Computed values

LiBa4Sb3O12 [Im-3m] by r2SCAN -> electrons per atom (filled shells, O 2p) 5.2, band centre from the valence band top (filled shells, O 2p) -1.80 eV
CaAg2Al [P63/mmc] by PET-OMAD-S (machine-learned potential) -> volume 20.6 Å³ per atom
Y2MgRu2 [Immm] by r2SCAN -> states at the Fermi level per eV per atom of its element (Y 4d) 0.53, states at the Fermi level per eV per atom of its element (Ru 4d) 0.86
Ba2Cd(HPO4)2(H2PO4)2 [P2_1/c] by r2SCAN -> shear modulus 25.2 GPa, Young's modulus 66.2 GPa, Poisson ratio 0.32, density 3.82 g/cm³, hydrostatic bulk modulus 56.7 GPa, universal anisotropy index 0.56
CaPt2InSi [P4/nmm] by r2SCAN -> reflectance (450 nm) 50 %, reflectance (550 nm) 63 %, reflectance (633 nm) 66 %, reflectance (650 nm) 64 %
crystalline PtZn gate on a-ZrO2, interfacial oxygen 4.5 nm⁻² by r2SCAN with HSE06 band edges (remark: a learned potential made the glass; doubtful) -> hole barrier 2.714 eV
ScMgAl2 [P4/mmm] by r2SCAN -> colour CIELAB (L*) 81, colour CIELAB (a*) 1, colour CIELAB (b*) 1, colour CIELAB (C*) 1
VGeSb [I4mm] by LDA -> lowest optical phonon at the zone centre (negative if imaginary) 140.9 cm⁻¹
MnPd6In3 [P2_1/m] by r2SCAN -> plasma frequency 4.46 eV, rms Fermi velocity 6.38 ×10⁵ m/s, resistivity times mean free path 16.7 ×10⁻¹⁶ Ω m², lowest plasma frequency 3.45 eV, highest plasma frequency 5.63 eV, resistivity times mean free path along best axis 10.9 ×10⁻¹⁶ Ω m²
Ag3CrO4F [P-43m] by r2SCAN -> mean longitudinal polar phonon 35 meV
PtTa2Se6 [C2/m] by r2SCAN+D3(BJ) -> formation energy -0.78 eV per atom
Sr2PbSnO6 [P2_1/c] by PBEsol (remark: without LO-TO splitting) -> highest zone-center phonon frequency 639 cm⁻¹
Cr3(PO4)2 [P2_1/c], at T = 300 K by r2SCAN+U -> lattice thermal conductivity within one 100 nm grain (a) 4.1 W/(m K), lattice thermal conductivity within one 100 nm grain (b) 3.8 W/(m K), lattice thermal conductivity within one 100 nm grain (c) 4.8 W/(m K)
AlBNP [P3m1] by HSE06 -> calculated band gap 2.15 eV
Bi2ScInO6 [R3] by r2SCAN -> electrons per atom (filled shells, In 5s) 0.5, band centre from the valence band top (filled shells, In 5s) -5.13 eV, electrons per atom (filled shells, In 5p) 0.7, band centre from the valence band top (filled shells, In 5p) -3.50 eV, electrons per atom (filled shells, O 2p) 5.0, band centre from the valence band top (filled shells, O 2p) -2.26 eV
ErNi4Au [F-43m] by r2SCAN -> states at the Fermi level 0.84 per eV per atom